With SevenNet-0 (machine-learned potential), we obtain for GdO2Rb in R-3m a cell volume (hexagonal axes, Z = 3) of 245.4 Å³.
Calculations on CGaV2 in R3m with r2SCAN yield a cell volume (hexagonal axes, 12 atoms) of 141.0 Å³.
With r²SCAN+D4, we obtain for O7SeTe2 in Pnma a cell volume of 607.2 Å³ and a number of atoms in the cell of 40.
Calculations on ordered Hf0.75Ti0.25Se2 in R-3m with rev-vdW-DF2 yield a cell volume (hexagonal axes, 36 atoms) of 891.2 Å³.
With PET-OMat-S (machine-learned potential), we obtain for KNiF2Cl2 in P4/mmm a cell volume of 120.0 Å³, a number of atoms in the cell of 6 and a volume per atom of 20.01 Å³.
With r²SCAN+rVV10, we obtain for BaNbSe4Tl in P21/m a cell volume of 451.2 Å³ and a number of formula units Z of 2.
Calculations on Al3B2GaP6 in P3m1 with r²SCAN+D3(BJ) yield a cell volume of 207.6 Å³ and a number of formula units Z of 1.
Calculations on Al5HfMn2 in I4/mmm with PBEsol yield a cell volume (Z = 2) of 235.1 Å³.
With r²SCAN+SOC, we obtain for CaMgS2 in R-3m a cell volume (hexagonal axes, 12 atoms) of 243.0 Å³.
With r2SCAN, we obtain for C2Na2O6Sr in R3 a cell volume (hexagonal axes) of 418.1 Å³ and a number of formula units Z of 3.
With r2SCAN, we obtain for NbV3Mo2Si2 in Pmm2 a cell volume of 112.3 Å³ and a number of atoms in the cell of 8.
Calculations on MgS3Zn2 in Cmc21 with PET-OMat-S (machine-learned potential) yield a cell volume (Z = 4) of 507.5 Å³ and a volume per atom of 21.15 Å³.
With SOGGA11, we obtain for GeN2Ti3 in P63/mmc a cell volume (Z = 2) of 143.3 Å³ and a volume per atom of 11.94 Å³.
Calculations on Br8Fe2Mn in C2/m with r²SCAN+U+rVV10 yield a cell volume (22 atoms) of 664.6 Å³ and a volume per atom of 30.21 Å³.
Calculations on NiPd3Cu2 in P-3m1 with PBEsol yield a cell volume (Z = 1) of 77.28 Å³ and a volume per atom of 12.88 Å³.
With MACE-MPA-0 (machine-learned potential), we obtain for CeZn5 in P6/mmm a cell volume (Z = 1) of 106.4 Å³.
Calculations on LaMg2P3Zn in P63/mmc with CAM-B3LYP yield a cell volume of 318.9 Å³ and a number of atoms in the cell of 14.
With r2SCAN, we obtain for Ge3Mg4SnSr4 in Pm a cell volume of 320.5 Å³, a number of formula units Z of 1 and a volume per atom of 26.70 Å³.
Calculations on Ga3Rh4Sc in R-3m with LDA yield a cell volume (hexagonal axes, Z = 3) of 327.8 Å³ and a volume per atom of 13.66 Å³.
With LDA, we obtain for AlB2LaO6 in R-3 a cell volume (hexagonal axes, Z = 3) of 307.0 Å³.
Calculations on Bi2SbSe3 in P-3m1 with r2SCAN yield a cell volume of 370.2 Å³, a number of formula units Z of 2 and a volume per atom of 30.85 Å³.
Calculations on ordered LuMo0.5W0.5N3 in R3 with PBEsol yield a cell volume (hexagonal axes) of 356.0 Å³ and a number of atoms in the cell of 30.
Calculations on Rb2LiScCl6 in Fm-3m with r2SCAN yield a cell volume of 1026 Å³ and a number of atoms in the cell of 40.
Calculations on HfSiO4 in Cmmm with SCAN yield a cell volume (12 atoms) of 121.6 Å³.